r²SCAN+rVV10 run on Sr₃CrP₃ (Cmce, no. 64) finished: 3d-projected electron count per Cr site in the occupied bands = 5.0, centroid of the occupied Cr 3d PDOS (E_VBM = 0) = -2.20 eV, 3p-projected electron count per P site in the occupied bands = 4.6, centroid of the occupied P 3p PDOS (E_VBM = 0) = -2.09 eV
r²SCAN run on Fe₃Ni₄Pt₄ (Immm, no. 71) finished: 3d-projected electron count per Fe site in the occupied bands = 6.5, band center ε_3d − EF of occupied Fe states = -3.53 eV, 3d-projected electron count per Ni site in the occupied bands = 8.8, band center ε_3d − EF of occupied Ni states = -2.09 eV, 5d-projected electron count per Pt site in the occupied bands = 9.1, band center ε_5d − EF of occupied Pt states = -3.85 eV